Calculated properties

[r2SCAN+rVV10] ZnSn2Se4 in C2: cell volume = 399.4 Å³, number of atoms in the cell = 14
[r2SCAN-L] Cd₂AsAt in I-42d: cell volume (16 atoms) = 568.0 Å³, volume per atom = 35.50 Å³
[PET-OMAD-S (machine-learned potential)] HfAgGa in P-6m2: cell volume (Z = 1) = 52.34 Å³
[PBE+U] BaMn2Sb2O7 in C2: cell volume (24 atoms) = 414.5 Å³, volume per atom = 17.27 Å³